Simulation summary

Ni₂Pd₈Ag [#12]; r²SCAN+SOC; spin-only magnetisation: 0.33 T
VNi₉In₂ [#123]; r²SCAN+SOC; spin-only magnetisation: 0.06 T
Cs₂Cu₂CrS₄ [#132]; r²SCAN+SOC; spin-only magnetisation: 0.11 T
NbMnPd₁₄ [#123]; r²SCAN+SOC; spin-only magnetisation: 0.25 T
TiFe4Al [F-43m]; r²SCAN+SOC; spin-only magnetisation: 1.08 T
γ′-Fe₄N [#221]; r²SCAN+SOC; spin-only magnetisation: 2.32 T; vs measured: saturation magnetisation = 1.8 T (γ')
Fe₄Rh₅Au [#123]; r²SCAN+SOC; spin-only magnetisation: 1.55 T
Co2NbGa [Fm-3m]; r²SCAN+SOC; spin-only magnetisation: 0.45 T; vs measured: saturation moment per atom = 0.347 μB (at 4.2 or 5 K)
FeNi₃ [#123]; r²SCAN+SOC; spin-only magnetisation: 1.37 T; vs measured: FeNi3 (Pm-3m): saturation magnetisation = 1.265 T (300 K)
CoIn [#191]; r²SCAN+SOC; spin-only magnetisation: 0.54 T
VMn₂Pd₉ [#123]; r²SCAN+SOC; spin-only magnetisation: 0.52 T
NiRh₅Ga₄ [#123]; r²SCAN+SOC; spin-only magnetisation: 0.15 T
CoNi₂Pt₈ [#12]; r²SCAN+SOC; spin-only magnetisation: 0.50 T
Fe3Rh12Ga [P4/mmm]; r²SCAN+SOC; spin-only magnetisation: 0.20 T
Na₂Cu(SeO₄)₂ [#2]; r²SCAN+SOC; spin-only magnetisation: 0.06 T
FeRhS₄ [#14]; r²SCAN+SOC; spin-only magnetisation: 0.12 T
TiFe₄Ga₃ [#47]; r²SCAN+SOC; spin-only magnetisation: 0.99 T
CrPt6Sn [P4/mmm]; r²SCAN+SOC; spin-only magnetisation: 0.31 T
Ni₅Sb [#65]; r²SCAN+SOC; spin-only magnetisation: 0.26 T
Hf3CoNi2 [P4/mmm]; r²SCAN+SOC; spin-only magnetisation: 0.10 T
Sc₂Ni₃Rh₃ [#47]; r²SCAN+SOC; spin-only magnetisation: 0.26 T
Sc₂CoNi [#123]; r²SCAN+SOC; spin-only magnetisation: 0.15 T
Li₂InVF₆ [#1]; r²SCAN+SOC; spin-only magnetisation: 0.17 T
Fe₄Rh₂GaSi [#115]; r²SCAN+SOC; spin-only magnetisation: 1.26 T